| compound | symmetry | method | result |
|---|---|---|---|
| Sr5W2N7 | P-1, #2 | r2SCAN meta-GGA | electrons per atom (filled shells, W 5d) 3.7; band centre from the valence band top (filled shells, W 5d) -4.18 eV; electrons per atom (filled shells, N 2p) 4.4; band centre from the valence band top (filled shells, N 2p) -2.99 eV |
| LuAg(SO4)2 | P21/m | r2SCAN meta-GGA | electrons per atom (filled shells, S 3p) 1.2; band centre from the valence band top (filled shells, S 3p) -7.66 eV; electrons per atom (filled shells, O 2p) 4.9; band centre from the valence band top (filled shells, O 2p) -4.37 eV |
| MgSn2O2(PO4)2 | Fdd2, #43 | r2SCAN meta-GGA | electrons per atom (filled shells, O 2p) 5.1; band centre from the valence band top (filled shells, O 2p) -2.49 eV |
| EuMgNiH4 | P2_13, #198 | r2SCAN meta-GGA | electrons per atom (filled shells, H 1s) 1.3; band centre from the valence band top (filled shells, H 1s) -5.88 eV |
| Cs2VF4 | I4/mmm, #139 | r2SCAN+U | electrons per atom (filled shells, Cs 5p) 5.9; band centre from the valence band top (filled shells, Cs 5p) -9.11 eV; electrons per atom (filled shells, V 3d) 3.4; band centre from the valence band top (filled shells, V 3d) -0.73 eV; electrons per atom (filled shells, F 2p) 5.8; band centre from the valence band top (filled shells, F 2p) -5.42 eV |
| CsK2ScI6 | R3, #146 | r2SCAN+rVV10 | electrons per atom (filled shells, Cs 5p) 6.0; band centre from the valence band top (filled shells, Cs 5p) -7.22 eV; electrons per atom (filled shells, K 3p) 6.0; band centre from the valence band top (filled shells, K 3p) -12.62 eV; electrons per atom (filled shells, Sc 3d) 1.6; electrons per atom (filled shells, I 5p) 5.6 |
| Rb4RuH6 | R-3c | r2SCAN meta-GGA | electrons per atom (filled shells, Rb 4p) 6.0; band centre from the valence band top (filled shells, Rb 4p) -12.41 eV; electrons per atom (filled shells, Ru 4d) 7.7; band centre from the valence band top (filled shells, Ru 4d) -0.92 eV; electrons per atom (filled shells, H 1s) 1.4; band centre from the valence band top (filled shells, H 1s) -3.04 eV |
| Ti3N | R-3c | r2SCAN meta-GGA | electrons per atom (filled shells, Ti 3d) 2.8; band centre from the Fermi level (filled shells, Ti 3d) -1.52 eV; electrons per atom (filled shells, N 2p) 4.2; band centre from the Fermi level (filled shells, N 2p) -5.17 eV |
| AgPdSnS4 | Imma, #74 | r2SCAN meta-GGA | electrons per atom (filled shells, Ag 4d) 9.7; band centre from the Fermi level (filled shells, Ag 4d) -4.14 eV; electrons per atom (filled shells, Pd 4d) 8.7; band centre from the Fermi level (filled shells, Pd 4d) -4.02 eV; electrons per atom (filled shells, Sn 5s) 1.2; band centre from the Fermi level (filled shells, Sn 5s) -8.76 eV |
| CaMg5Au6 | P2/m | r2SCAN meta-GGA | electrons per atom (filled shells, Au 5d) 9.8; band centre from the Fermi level (filled shells, Au 5d) -4.94 eV |
| InB4O7 | Pmn2_1, #31 | r2SCAN meta-GGA | electrons per atom (filled shells, O 2p) 4.9; band centre from the valence band top (filled shells, O 2p) -5.74 eV |
| La6RhIr3 | P2_1/m, #11 | r2SCAN meta-GGA | electrons per atom (filled shells, Ir 5d) 8.0; band centre from the Fermi level (filled shells, Ir 5d) -2.67 eV |
| La2Cu4Ge3As | P4mm, #99 | r2SCAN meta-GGA | electrons per atom (filled shells, Ge 4s) 1.4; band centre from the Fermi level (filled shells, Ge 4s) -9.08 eV; electrons per atom (filled shells, Ge 4p) 3.1; band centre from the Fermi level (filled shells, Ge 4p) -3.30 eV; electrons per atom (filled shells, As 4s) 1.6; band centre from the Fermi level (filled shells, As 4s) -11.88 eV |
| Ba11Bi10 | I4/mmm, #139 | r2SCAN+rVV10 | electrons per atom (filled shells, Ba 5p) 6.0; band centre from the Fermi level (filled shells, Ba 5p) -13.93 eV; electrons per atom (filled shells, Bi 6s) 1.9; band centre from the Fermi level (filled shells, Bi 6s) -10.09 eV; electrons per atom (filled shells, Bi 6p) 4.5; band centre from the Fermi level (filled shells, Bi 6p) -1.57 eV |
| V5Co | Cmmm, #65 | r2SCAN meta-GGA | electrons per atom (filled shells, V 3d) 4.0; band centre from the Fermi level (filled shells, V 3d) -1.56 eV; electrons per atom (filled shells, Co 3d) 7.8; band centre from the Fermi level (filled shells, Co 3d) -2.56 eV |
| Li3MnCl6 | P2_1/c, #14 | r2SCAN+U | electrons per atom (filled shells, Mn 3d) 5.0; band centre from the valence band top (filled shells, Mn 3d) -3.54 eV; electrons per atom (filled shells, Cl 3p) 5.6; band centre from the valence band top (filled shells, Cl 3p) -1.74 eV |